formula  space group  functional  remark  magnetic moment [μB/formula unit]
PtSc7Cl12  R-3  r2SCAN  -  1.0
LiMg2Mn3O8  R3m, no. 160  LDA  another spin order may be lower  8.00
TiPt7  I4/mmm, no. 139  r2SCAN  -  0.00
La2BiO2  Cmce, no. 64  r2SCAN+rVV10  -  0.00
KSnAs  P63mc  vdW-DF3-opt2  -  0.00
V2Rh4GeAs  P4/mmm  PBE  -  0.00
ZrMn6Al6  Immm, no. 71  PBE  -  0.00
Mn3Ga  Pm-3m, no. 221  r2SCAN  the magnetic order is undecided  0.00
Fe2PtPd5  P4/mmm, no. 123  LDA (VWN)  another spin order may be lower  8.44
La3CAs  Pnma, no. 62  r2SCAN  -  0.00
Y3CO  C2/m  r2SCAN  -  0.00
NaLiMnI4  I-4, no. 82  HSE06  another spin order may be lower  5.00
CoVO3  P-1, no. 2  r2SCAN  -  0.00
delafossite CuGaO2  -  r2SCAN  -  0.00
SrPd2AuSb  P4/nmm  PBE  -  0.00
AgCu3Cr4O12  Im-3, no. 204  r2SCAN+U  -  0.00